Computed values

We ran r2SCAN+rVV10 on CsAg3Se2 (P-3m1) and found that its electron eff. mass (ab plane) is 0.45 mₑ and its effective electron mass in the c direction is 0.42 mₑ.

We ran DFT (r2SCAN) on Ag2Cr2NiS6 (No. 12) and found that its electron effective mass at 9° from the c axis is 0.98 mₑ, its conduction-band effective mass 9° off the bc-plane normal is 1.4 mₑ and its m_e* along b is 3.5 mₑ.

When Fe(SeO4)Cl (P4/nmm) is calculated with r2SCAN+U, the electron eff. mass (ab plane) is 9.1 mₑ and the effective electron mass in the c direction is 33 mₑ.

When Ba2Cl6V (No. 14) is calculated with r2SCAN+U+rVV10, the m_e* along b is 5.8 mₑ and the electron m* (∥ a) is 38 mₑ.